DFT results

Task: estimate the MACE-MPA-0 (machine-learned potential) result for Hf1 O4 Sn1 (space group Pnc2, orthorhombic).
Answer: unit-cell volume 148.3 Å³ and number of atoms in the cell 12

Task: estimate the r2SCAN+U result for Ac3 Cu2 Mn1 O9 (space group P$\bar{3}$m1, trigonal).
Answer: unit-cell volume 181.5 Å³, number of atoms in the cell 15 and volume per atom 12.10 Å³

Q: What does MACE-MPA-0 (machine-learned potential) give for Hf2 In6 La1 Zn3 (space group C2/m, monoclinic)?
A: The unit-cell volume is 525.0 Å³, the number of formula units Z is 2 and the volume per atom is 21.88 Å³.

Task: estimate the GGA-PBE result for Al1 Au2 Li4 Pb1 (space group R3m, rhombohedral).
Answer: unit-cell volume (hexagonal axes, 24 atoms) 406.7 Å³

Q: What does GGA-PBEsol give for CoPtSi (space group F-43m)?
A: The unit-cell volume is 161.9 Å³ and the number of formula units Z is 4.

Q: What does r2SCAN+rVV10 give for ReF6 (space group Pnma)?
A: The unit-cell volume is 373.2 Å³ and the number of atoms in the cell is 28.

Task: estimate the r²SCAN result for In3 O20 Rb2 Re5 (space group C2/c, monoclinic).
Answer: unit-cell volume 2168 Å³, number of formula units Z 4 and volume per atom 18.07 Å³

Task: estimate the r2SCAN+rVV10 result for Al2 H8 K1 Rb1 (space group Cmmm, orthorhombic).
Answer: unit-cell volume 284.1 Å³ and number of atoms in the cell 24

Q: What does GGA-PBEsol give for Cu3 Mn2 (space group I4/mmm, tetragonal)?
A: The unit-cell volume (10 atoms) is 122.8 Å³.

Q: What does PET-OMAD-S (machine-learned potential) give for As1 Bi1 La4 Sb2 (space group P2/m, monoclinic)?
A: The unit-cell volume (Z = 1) is 266.7 Å³ and the volume per atom is 33.33 Å³.

Task: estimate the SevenNet-0 (machine-learned potential) result for Al1 Fe5 Ti6 (space group Immm, orthorhombic).
Answer: unit-cell volume (24 atoms) 321.3 Å³

Task: estimate the r²SCAN result for Al1 Co1 In2 O6 (space group Amm2, orthorhombic).
Answer: unit-cell volume (20 atoms) 223.4 Å³

Q: What does r²SCAN give for C3 Ta4 (space group R3m, rhombohedral)?
A: The unit-cell volume (hexagonal axes) is 258.1 Å³ and the number of formula units Z is 3.

Task: estimate the r²SCAN result for Fe1 Ga4 Ir1 Y2 (space group Amm2, orthorhombic) (remark: not the ground state).
Answer: unit-cell volume 288.7 Å³ and number of atoms in the cell 16

Task: estimate the HSE result for Ag1 Ga2 Ni2 (space group P$\bar{3}$m1, trigonal).
Answer: unit-cell volume (Z = 1) 73.46 Å³

Task: estimate the PET-OMAD-S (machine-learned potential) result for Cd1 O6 Pb1 S2 (space group Pm, monoclinic).
Answer: unit-cell volume 134.5 Å³ and number of atoms in the cell 10

Task: estimate the r²SCAN result for Pt12 Y3 Zr1 (space group P4/mmm, tetragonal).
Answer: unit-cell volume (Z = 1) 271.0 Å³

Q: What does r²SCAN give for In1 Mg2 N4 Sb1 (space group I$\bar{4}$2m, tetragonal)?
A: The unit-cell volume is 222.7 Å³ and the number of atoms in the cell is 16.

Q: What does r2SCAN+U give for B2 Ba2 Cu1 O6 (space group C2/m, monoclinic)?
A: The unit-cell volume (22 atoms) is 299.6 Å³.

Q: What does SevenNet-l3i5 (machine-learned potential) give for In3 Lu1 (space group Pm$\bar{3}$m, cubic)?
A: The unit-cell volume (4 atoms) is 97.92 Å³.

Task: estimate the SOGGA result for Ca2 Cu1 Ge1 Ni3 Si1 (space group P3m1, trigonal).
Answer: unit-cell volume (8 atoms) 135.5 Å³

Q: What does r²SCAN give for CaReO3 (space group R-3)?
A: The unit-cell volume (hexagonal axes, Z = 6) is 386.4 Å³.

Task: estimate the GGA-PBEsol result for Ge5 Si3 (space group P$\bar{4}$3m, cubic).
Answer: unit-cell volume 172.8 Å³, number of formula units Z 1 and volume per atom 21.59 Å³

Task: estimate the r²SCAN result for In1 Li1 S1 Se1 (space group I2$_1$2$_1$2$_1$, orthorhombic).
Answer: unit-cell volume 391.9 Å³ and number of formula units Z 4

Q: What does r²SCAN give for Y4TiSi2O9F6 (space group Cmcm)?
A: The unit-cell volume (88 atoms) is 1111 Å³.

Q: What does GGA-PBEsol give for Ge1 O6 Sn2 Sr1 (space group Imm2, orthorhombic) (remark: doubtful: this method may have relaxed the cell to another structure than the given one)?
A: The unit-cell volume (Z = 2) is 260.9 Å³.

Q: What does PET-OMat-S (machine-learned potential) give for A15 Mo$_3$Os (space group Pm$\bar{3}$n, cubic)?
A: The unit-cell volume (Z = 2) is 124.0 Å³.

Q: What does GGA-PBE give for Co7 Ge6 Tb4 (space group Im$\bar{3}$m, cubic)?
A: The unit-cell volume (Z = 2) is 540.6 Å³ and the volume per atom is 15.90 Å³.

Q: What does r2SCANh give for Al1 Mg1 N2 Na1 (space group P2/m, monoclinic)?
A: The unit-cell volume is 120.6 Å³ and the number of formula units Z is 2.

Q: What does r2SCAN+rVV10 give for Ni3Se4O2 (space group R3)?
A: The unit-cell volume (hexagonal axes) is 444.8 Å³ and the number of atoms in the cell is 27.

Task: estimate the GGA-PBEsol result for As2 La6 S1 (space group C2/m, monoclinic).
Answer: unit-cell volume 519.1 Å³ and number of atoms in the cell 18

Q: What does r2SCAN0 give for Ca3Ga2P4 (space group C2/c)?
A: The unit-cell volume (36 atoms) is 799.0 Å³.